DFT results

Cd3Be5S4Se4 (P3m1, trigonal), at 16 GPa / rVV10 / theoretical smallest direct gap 0.300 eV
RbPbAs (P63mc, hexagonal) / evGW0@PBEsol / theoretical smallest direct gap 0.740 eV
C4H5NO4S (P-1, triclinic), +2% biaxial strain in the (100) plane, other dimensions held / HISS / theoretical smallest direct gap 5.524 eV
NaAgHgGeSSe3 (P1, triclinic), +2% biaxial strain in the (010) plane / DSH+SOC / theoretical smallest direct gap 1.575 eV
Ag2CdSnTe4 (I-42m, tetragonal) / HSE06 hybrid DFT / theoretical smallest direct gap 0.606 eV / hole mass (harmonic mean over directions) 0.171 m_e
BaSrIn4O8 (Pm, monoclinic), at 8 GPa / DD-RSH-CAM / theoretical smallest direct gap 5.261 eV
In2Ga3As5 (Imm2, orthorhombic) / HSE06 hybrid DFT / theoretical smallest direct gap 0.750 eV; vs measured: Ga0.6In0.4As (alloy, F-43m): band gap 0.9 eV (polycrystal, direct, n-type, extrapolated to 0 K, optical absorption)
ZnAl2SnP4 (I-42m, tetragonal) / r2SCAN+SOC / theoretical smallest direct gap 1.912 eV
CaMgC2N4 (R-3m) / evGW0@r2SCAN / theoretical smallest direct gap 6.030 eV
Ge5SSeTe3 (Cm), -2% biaxial strain in the (001) plane / HISS+SOC / theoretical smallest direct gap 1.208 eV / energy relative to the unstrained cell 3.678 meV/atom / mean in-plane stress, positive in tension -1.158 GPa
ScZnGaO4 (Imma) / GW (G0W0@PBE) / theoretical smallest direct gap 4.398 eV
Mg3Cd2O5 (I4/mmm, tetragonal) / HSE12 / theoretical smallest direct gap 3.393 eV
Ag3TiF7 (Cm, monoclinic) / r2SCAN+rVV10 / theoretical smallest direct gap 2.105 eV
NaLiGeTeO6 (R3, rhombohedral), +2% biaxial strain in the (0001) plane / HSE06 hybrid DFT / theoretical smallest direct gap 4.998 eV / hole mass (harmonic mean over directions) 4.648 m_e / energy relative to the unstrained cell 9.618 meV/atom / mean in-plane stress, positive in tension 6.672 GPa
HfGeSi2O8 (Pm, monoclinic) / GW (G0W0@r2SCAN) / theoretical smallest direct gap 4.271 eV
Al4PAs3 (Amm2, orthorhombic) / r2SCAN meta-GGA / theoretical smallest direct gap 1.762 eV
beta-strontium cyanamide / SG4 / theoretical smallest direct gap 4.290 eV
tin telluride (SnTe) (Pnma, orthorhombic), -1% biaxial strain in the (100) plane / HISS+SOC / theoretical smallest direct gap 0.790 eV; vs measured: unstrained SnTe (Fm-3m): band gap 0.18 eV
K2LaYO4 (P2/m, monoclinic), +1.12% shear strain between [010] and [001] / BLYP / theoretical smallest direct gap 3.708 eV
NiSe5SF2 (P1, triclinic) / HSE06 hybrid DFT / theoretical smallest direct gap 2.259 eV
Cs2LiAlCl6 (Fm-3m, cubic), at 0.5 GPa / GW (G0W0@HSE06) / theoretical smallest direct gap 7.079 eV
AgZn2AlTe4 (I-42m) / HSE06 hybrid DFT / theoretical smallest direct gap 2.021 eV
BaAsTe2F (C2/m, monoclinic), on the lattice of BaSbTe2F / HSE06+D3(BJ) / theoretical smallest direct gap 0.473 eV
C16H2Br2F10N4 (P-1, triclinic), at 6 GPa / AM05 / theoretical smallest direct gap 1.679 eV